{"compound": "manganese chromium rhodium oxide (MnCrRh2O6)", "space_group": "P1, no. 1", "system": "start: r²SCAN", "method": "DFT (r2SCAN)", "starting DFT (r2SCAN) gap for G0W0 [eV]": 0.29}
{"compound": "BiSbTe3", "space_group": "P2/m, no. 10", "system": "ultrathin sheet, 2 layers", "method": "DFT-LDA", "remark": "doubtful: it includes the strain energy of another functional's geometry", "cleavage energy [J/m2]": 0.2}
{"compound": "vanadium selenide (VSe2)", "space_group": "P-3m1, no. 164", "system": "ultrathin sheet, 3 layers", "method": "vdW-DF", "cleavage energy [J/m2]": 0.3}
{"compound": "barium germanide (BaGe)", "space_group": "Cmcm, no. 63", "method": "r2SCAN+rVV10", "integrated solar absorptance A_sol of an optically flat surface [%]": 59, "Q_LSP (−ε′/ε″) at 633 nm": 0.00, "reflectivity at 633 nm [%]": 40}